Simulation summary

KLuF4 (potassium lutetium tetrafluoride) (Pmn21) / r²SCAN / ρ 5.81 g/cm3 / cohesive energy per atom 5.37 eV atom⁻¹ [experiment: KLuF4 (phase not stated): density = 5.2 g/cm³]
NbRuSi (F-43m) / PET-OMAD-S (machine-learned potential) / enthalpy of formation -0.33 eV atom⁻¹
stishovite (SiO2) (P42/mnm) / AM05 / me* 0.52 m₀ [experiment: SiO2 (amorphous): electron mass = 0.5 m_e (film, tunnelling effective mass, thermally grown thin oxide, Fowler-Nordheim tunnelling)]
TcO3F (technetium trioxide fluoride) (P21/c) / r2SCAN+rVV10 / ρ 3.56 g/cm3 / signed distance to the hull of all other phases (positive above) 21 meV per atom / cohesive energy per atom 4.81 eV atom⁻¹
As2BaOTi2 (P4/mmm) / r²SCAN / maximum atomic magnetic moment μ_max 0.43 μ_B / magnetization 0.00 T / absolute spin polarisation at the Fermi level 0.0 %
INaNiO6 (P312) / r²SCAN / ρ 4.62 g/cm3 / signed distance to the hull of all other phases (positive above) -7 meV per atom / cohesive energy per atom 3.51 eV atom⁻¹
HLiPd (P4/mmm) / GGA-PBEsol / enthalpy of formation -0.42 eV atom⁻¹
BO3Sb (R3c) / r2SCAN, static, by perturbation theory / powder-averaged static SHG coefficient 5.08 pm/V / largest static nonlinear optical coefficient d for parallel polarisations 8.34 pm/V